Zn$_4$S$_3$Se (P3m1) by AM05 → volume of the conventional unit cell 164.3 Å³, number of formula units Z 1
Al2Se5 (C2/m) by r²SCAN+D3(BJ) → cell volume V (Z = 2) 348.7 Å³
K$_3$TaSeTe$_3$ (R3m) by DFT (LDA) → cell volume (hexagonal axes) 809.6 Å³, number of formula units Z 3, volume per atom 33.74 Å³
ScAg2GaS4 (I-4) by HSE12s → volume of the unit cell (Z = 2) 370.8 Å³, volume per atom 23.17 Å³
VTc$_2$O$_6$ (P4$_2$/mnm) by r²SCAN+U → unit cell volume (Z = 2) 191.3 Å³
ordered Zn$_{0.25}$Cd$_{0.75}$Se (P-43m) by PET-OMat-S (machine-learned potential) → conventional cell volume (8 atoms) 225.8 Å³, volume per atom 28.23 Å³
Ga2AlAs3 (Cm) by GFN1-xTB (tight binding) → volume of the conventional unit cell 557.3 Å³, number of atoms in the cell 24, volume per atom 23.22 Å³
Au$_6$Sb$_3$Te$_2$Se (Cm) by mBEEF → cell volume 540.6 Å³, number of formula units Z 2
Hg$_8$SSe$_4$Te$_3$ (P3m1) by PET-OMat-S (machine-learned potential) → conventional cell volume 521.7 Å³, number of formula units Z 1
Ru2Al (P-3m1) by DFT-PBEsol (remark: not the ground state) → volume of the conventional unit cell (Z = 2) 81.04 Å³, volume per atom 13.51 Å³
Ni3Ga2Al (P4/mmm) by DFT-HSE06 → cell volume (Z = 1) 71.49 Å³, volume per atom 11.91 Å³
CrAu$_2$Pd (P4/mmm) by r²SCAN+rVV10 → conventional cell volume (4 atoms) 63.67 Å³, volume per atom 15.92 Å³
Hf2Ti2VN5 (I4/mmm) by PET-OMat-S (machine-learned potential) → volume of the unit cell (20 atoms) 209.2 Å³
TaWO$_5$ (C2/c) by DFT-PBEsol → unit-cell volume (28 atoms) 336.6 Å³
MgHgAsBr (P3m1) by DFT-PBEsol → unit cell volume (Z = 1) 120.3 Å³
Nb$_2$O$_5$ (C2) by DFT-r2SCAN → conventional cell volume 1583 Å³, number of formula units Z 16